Calculated properties

SrBiMn₂O₆ (I4mm) by r²SCAN+U => saturation magnetisation μ_0M_s 0.70 T, spin polarisation at the Fermi level 100 %
CrTiSe₄ (P2/m) by r²SCAN+rVV10 => saturation magnetisation μ_0M_s 0.22 T, spin polarisation at the Fermi level 51 %
Mg(VO)₄(PO₄)₄ (P1) by r²SCAN+U => saturation magnetisation μ_0M_s 0.070 T
Fe₂NiPd (P4/mmm) by r2SCAN meta-GGA => saturation magnetisation μ_0M_s 1.65 T, spin polarisation at the Fermi level -57 %
Cs₂NaPa₃S₈ (R3m) by r²SCAN+rVV10 => saturation magnetisation μ_0M_s 0.048 T, spin polarisation at the Fermi level 100 %
YbFeF₆ (R-3) by r²SCAN+U => saturation magnetisation μ_0M_s 0.38 T
MnUO₄ (Cmmm) by r²SCAN+U => saturation magnetisation μ_0M_s 0.74 T
Ba₈PtO₂ (C2/m) by r²SCAN+rVV10 => saturation magnetisation μ_0M_s 0.011 T, spin polarisation at the Fermi level -7 %
Mg₃MnAu₄ (P4/mmm) by r2SCAN meta-GGA => saturation magnetisation μ_0M_s 0.37 T, spin polarisation at the Fermi level -12 %
FeP2O7 (P21/m) by r²SCAN+U => saturation magnetisation μ_0M_s 0.50 T, spin polarisation at the Fermi level -100 %
Mn₂NiSi (F-43m) by r2SCAN meta-GGA => saturation magnetisation μ_0M_s 0.18 T, spin polarisation at the Fermi level -14 %
Cs2CeInCl6 (Pmmn) by r²SCAN+U => saturation magnetisation μ_0M_s 0.030 T